First-principles data

[DFT-r2SCAN] YMnCo (Imma, #74): mean atomic volume = 17.1 Å³/atom
[DFT-HSE06] NaNi2RuO6 (R3): maximum absolute local magnetic moment on Ni (atomic-sphere integration) = 1.62 μB, maximum absolute local magnetic moment on Ru (atomic-sphere integration) = 1.58 μB, maximum absolute local magnetic moment on O (atomic-sphere integration) = 0.12 μB